amorphous Zr2Al2O7, C on O's site, mean over sites by HSE06 (remark: this method missed its lab check; a learned potential made the glass; only 1 of 6 sites gave a value) => vertical (Franck–Condon) 0 → -1 transition level above the VBM 5.71 eV, energy separation from the vertical 0 → -1 level up to the conduction band edge -0.17 eV
Al2Mg2S2Se3 (space group No. 164) by r²SCAN+rVV10 and r²SCAN => Frohlich constant for electrons 1.10, polaron binding energy E_pol (electron) 47 meV, polaron effective mass m*p (electron) 0.51 m₀
AuRh2Se4 (space group No. 227) by r²SCAN => mean atoms-in-molecules (AIM) basin volume for Au 26.1 Å^3, mean atoms-in-molecules (AIM) basin volume for Rh 15.7 Å^3, mean atoms-in-molecules (AIM) basin volume for Se 22.2 Å^3
NaDyS2 (space group R-3m), -1% biaxial strain in the (11-20) plane by r²SCAN+SOC => largest local magnetic moment (spin contribution) 4.747 Bohr magnetons, maximum absolute site-resolved orbital moment m_orb 0.709 Bohr magnetons
Al2MgO6V (space group No. 1) by r²SCAN+U => mean atoms-in-molecules (AIM) charge on Mg 1.76 e, mean atoms-in-molecules (AIM) charge on Al 2.59 e, mean atoms-in-molecules (AIM) charge on V 2.22 e, mean atoms-in-molecules (AIM) charge on O -1.53 e
Br3Cs8HI4 (space group No. 166) by r²SCAN+rVV10 => minimum cesium–hydrogen bond distance d_min 3.47 Å, minimum cesium–bromine bond distance d_min 3.60 Å, minimum cesium–iodine bond distance d_min 3.78 Å
L11 PtCu (space group R-3m), (0001) surface, ending in Pt over Cu and, on the other side, ending in Cu over Pt by r²SCAN => average surface energy 1.71 J m⁻², mean direction-averaged surface stress (tensile positive) 3.5 N/m
CrO6TiY (space group No. 9) by r²SCAN+U => electric field gradient Vzz at Y 3.88 ×10²¹ V/m², Y quadrupolar asymmetry parameter ηQ 0.95, electric field gradient Vzz at Cr 9.23 ×10²¹ V/m², Cr quadrupolar asymmetry parameter ηQ 0.12, unsigned quadrupole coupling constant (QCC) of Cr 33.5 MHz, highest Cr NQR frequency 16.8 MHz
Ag2BaIn2 (space group No. 139) by r²SCAN => distance between nearest silver atoms 2.83 Å, minimum silver–indium bond distance d_min 2.86 Å, minimum barium–silver bond distance d_min 3.63 Å
Ca2InMg (space group No. 63) by r²SCAN => minimum magnesium–indium bond distance d_min 2.94 Å, minimum calcium–indium bond distance d_min 3.32 Å
rhombohedral lanthanum aluminum oxide (space group No. 167), aluminum–oxygen divacancy by HSE06 (remark: the host may rearrange around v_Al–v_O(+1); a level of v_Al–v_O may be missing) => μ_spin(q = +1) 0 Bohr magnetons
amorphous Zn68Ge19In13 oxide by r²SCAN+rVV10 (remark: a learned potential made the glass) => mass density (ρ) 5.529 g/cm³, Young's modulus (Y) 89.604 GPa, average number of nearest neighbors per cation 4.393, avg. bond length 1.975 Å, ΔE_form -1.637 eV per atom
AtCl2Li3 (space group No. 44) by r²SCAN => ΔE(VB1–VB2) 0.93 eV
TiPd2Pt (space group Cmcm) by r²SCAN => λ_dip (reflectance) 500 nm, dip reflectivity R_dip 61 %
melt-quenched amorphous HfTiZrOx (Hf:Ti:Zr = 54:24:22) by r²SCAN+rVV10 (remark: a learned potential made the glass; this method failed its lab check; its conductivities tend to be low) => Allen–Feldman thermal conductivity κAF at room temperature 0.902 W/(m·K), thermal diffusivity κ/(ρc) at room temperature 0.346 mm²/s
rhombohedral tetraboron carbide by r²SCAN => n-type DOS effective mass 4.0 m₀, electron effective density of states (Nc) at room temperature 2e+20 per cm³, energy separation to the next conduction band 0.60 eV, mh 0.72 m₀, m*_DOS,h 4.1 m₀, effective density of states in the valence band at room temperature 2.1e+20 per cm³